| Crystal | Space group | Case | Theory | Remark | Result |
|---|---|---|---|---|---|
| ordered AgBr0.5I0.5 | - | atomically thin sheet, 180°-twisted bilayer, I-on-Ag stacking | SCAN | doubtful | electron affinity χ 4.73 eV |
| tetragonal ordered PtIn0.5Ga0.5 | P4/mmm, tetragonal | - | DFT-HSE06 | - | lowest Γ-point phonon frequency excluding acoustic modes (imaginary reported as negative) 37.17 1/cm |
| monoclinic Ag2HgBr3Cl | Cm, monoclinic | - | r2SCAN+rVV10 | - | EFG tensor eigenvalue Vzz for Cl -5.16 ×10²¹ V/m²; EFG asymmetry parameter η at the Cl site 0.69; magnitude of CQ(Cl) 10.2 MHz; highest zero-field quadrupole resonance frequency of the Cl nuclei 5.48 MHz |
| orthorhombic CaLaGaO4 | Pnma, orthorhombic | temperature: 300 K | DFT-r2SCAN | - | intragranular κ_lat along the a axis (grain size 100 nm) 2.9 W m⁻¹ K⁻¹; grain-interior phonon thermal conductivity parallel to b at 100 nm grain size 5.2 W m⁻¹ K⁻¹; intragranular κ_lat along the c axis (grain size 100 nm) 3.9 W m⁻¹ K⁻¹ |